Simulation summary

formula & space group & system & functional & remark & result \\
\hline
Nb$_3$Ru$_2$Cu & P4/mmm & - & DFT (r2SCAN) & - & density of states N(E) averaged over approximately E$_F$ ± 0.2 eV 0.914 states/eV per atom; isotropically averaged Drude plasma energy 4.778 eV; unscreened plasma energy in the basal plane 5.007 eV; bare c-axis plasma frequency ω$_p$,c 4.286 eV; orientationally averaged ρλ figure of merit 8.822 10⁻¹⁶ Ω m²; (ρλ)_ab 7.996 10⁻¹⁶ Ω m² \\
NbC (niobium carbide) & P$\bar{6}$m2 & -0.8% axial strain in the [0001] direction & PBEsol+SOC & - & density of states N(E) averaged over approximately E$_F$ ± 0.2 eV 0.840 states/eV per atom; average band velocity magnitude at E$_F$ 3.541 10⁵ m/s \\
(10$\bar{1}$0)-oriented Mg$_6$Y$_2$Zr surface & P6/mmm & 7.7 Å thick film & v2-sregTM & - & density of states N(E) averaged over approximately E$_F$ ± 0.2 eV 1.240 states/eV per atom \\
(11$\bar{2}$0)-oriented V$_2$NAs surface & P6$_3$/mmc & 7.6 Å thick film & r2SCAN+rVV10 & - & density of states N(E) averaged over approximately E$_F$ ± 0.2 eV 0.682 states/eV per atom \\
Ba$_3$LaO$_4$ & C2/m & biaxial ε$_∥$ = -3%, (001) plane & WC & - & density of states N(E) averaged over approximately E$_F$ ± 0.2 eV 0.204 states/eV per atom; energy relative to the unstrained structure 20.20 meV atom⁻¹; mean in-plane stress σ$_∥$ (positive = tensile) -5.805 GPa \\
TaAg$_8$ & I4/mmm & biaxial ε$_∥$ = -0.8%, (001) plane & hybrid DFT (HSE06) & - & density of states N(E) averaged over approximately E$_F$ ± 0.2 eV 0.480 states/eV per atom \\
NiPtCu$_8$ & P4/m & - & GAM & doubtful & density of states N(E) averaged over approximately E$_F$ ± 0.2 eV 0.439 states/eV per atom \\
PtPd5As & P4/mmm & +1.5% biaxial strain in the (001) plane, other dimensions held & DFT-PBEsol & - & density of states N(E) averaged over approximately E$_F$ ± 0.2 eV 0.745 states/eV per atom; energy relative to the unstrained structure 8.659 meV atom⁻¹; mean in-plane stress σ$_∥$ (positive = tensile) 5.810 GPa \\
ScHCl & R$\bar{3}$m & 2D sheet, thickness of 3 layers & rVV10 & - & density of states N(E) averaged over approximately E$_F$ ± 0.2 eV 0.223 states/eV per atom \\
(10$\bar{1}$0)-oriented SrNi$_3$Ge$_2$ surface & P6$_3$/mmc & 3.5 Å thick film & HISS & - & density of states N(E) averaged over approximately E$_F$ ± 0.2 eV 0.663 states/eV per atom \\
TaWGe & P$\bar{6}$2m & - & MS-B86bl & - & density of states N(E) averaged over approximately E$_F$ ± 0.2 eV 0.328 states/eV per atom \\
(1 1 0)-oriented CaMgAuIn surface & C2/m & 8.2 Å thick film & DFT (LDA) & - & density of states N(E) averaged over approximately E$_F$ ± 0.2 eV 0.664 states/eV per atom \\
NpP$_2$ & P4/nmm & - & LDA+SOC & - & density of states N(E) averaged over approximately E$_F$ ± 0.2 eV 1.385 states/eV per atom; largest local spin magnetic moment μ$_{spin}$ 1.690 μB; maximum on-site orbital magnetic moment (absolute value) 2.090 μB \\
AgCoP & P4/nmm & - & r2SCAN+rVV10 & - & density of states N(E) averaged over approximately E$_F$ ± 0.2 eV 0.503 states/eV per atom; spin polarization P close to the Fermi level 49.45 %; largest local spin magnetic moment μ$_{spin}$ 0.609 μB \\
NiIr$_2$Se$_4$ & C2/m & -0.8% axial strain in the [001] direction & DFT (r2SCAN) & - & density of states N(E) averaged over approximately E$_F$ ± 0.2 eV 0.703 states/eV per atom \\
HfTa$_2$Ru$_3$ & P4/mmm & - & hybrid DFT (HSE06) & - & density of states N(E) averaged over approximately E$_F$ ± 0.2 eV 0.771 states/eV per atom \\
MnCo$_2$Ga$_3$ & P4/mmm & - & DFT (r2SCAN) & - & density of states N(E) averaged over approximately E$_F$ ± 0.2 eV 0.404 states/eV per atom; spin polarization P close to the Fermi level -24.28 %; largest local spin magnetic moment μ$_{spin}$ 3.299 μB \\
FeCo$_2$Pt & - & (100) thin film, slab thickness of about 7 Å & DFT (r2SCAN) & - & density of states N(E) averaged over approximately E$_F$ ± 0.2 eV 0.677 states/eV per atom; spin polarization P close to the Fermi level -65.48 %; largest local spin magnetic moment μ$_{spin}$ 3.217 μB \\
LaHg$_3$Al & I4mm & biaxial ε$_∥$ = -0.5%, (001) plane & HSEsol & - & density of states N(E) averaged over approximately E$_F$ ± 0.2 eV 0.334 states/eV per atom \\
TiVCr & Imma & - & DFT (r2SCAN) & - & density of states N(E) averaged over approximately E$_F$ ± 0.2 eV 0.906 states/eV per atom; G$_{VRH}$ 57.12 GPa; aggregate Young's modulus Y (VRH) 154.3 GPa; ν$_H$ 0.350; longitudinal wave speed c$_L$ in a polycrystal 6.452 km/s; speed of sound (shear waves, polycrystal) 3.097 km/s \\
Ba2Fe2OSe2F2 & I4/mmm & - & DFT-PBEsol & - & density of states N(E) averaged over approximately E$_F$ ± 0.2 eV 0.397 states/eV per atom; spin polarization P close to the Fermi level -55.32 %; largest local spin magnetic moment μ$_{spin}$ 3.289 μB \\
Ti2Co3Rh3 & R-3m & - & DFT (LDA) & - & density of states N(E) averaged over approximately E$_F$ ± 0.2 eV 1.269 states/eV per atom \\
Ge2Ga2Te5 & P-3m1 & -1% biaxial strain in the (0001) plane & rev-vdW-DF2 & - & density of states N(E) averaged over approximately E$_F$ ± 0.2 eV 0.387 states/eV per atom; mean in-plane stress σ$_∥$ (positive = tensile) -0.732 GPa \\
BaLa$_2$Cd & P4mm & - & DFT-PBEsol & - & density of states N(E) averaged over approximately E$_F$ ± 0.2 eV 1.234 states/eV per atom; G$_{VRH}$ 14.43 GPa; aggregate Young's modulus Y (VRH) 36.06 GPa; elastic tensor component C$_{11}$ 41.57 GPa; elastic tensor component C$_{12}$ 9.49 GPa; elastic tensor component C$_{13}$ 19.77 GPa \\